| crystal | symmetry | system | functional | electron band mass [m₀] |
|---|---|---|---|---|
| BBiO3 | P21/c | - | r²SCAN | 1.30 |
| Mn2PtSe6 | C2/m | - | r2SCAN+rVV10 | 1.10 |
| I4KV | P-1 | - | r2SCAN+U+rVV10 | 11.00 |
| Nb9O25W | C2 | - | HSE06 | 0.80 |
| GeMgO3 | R3 | -3.6% biaxial strain in the (0001) plane | GGA-PBEsol | 0.34 |
| C13H12Cl2O6Zn | P-1 | - | r2SCAN+rVV10 | 5.80 |
| MnO9P3Rb | R3 | - | r2SCAN+U | 0.55 |
| Am2O5RaZn | I4/mcm | - | r²SCAN | 3.70 |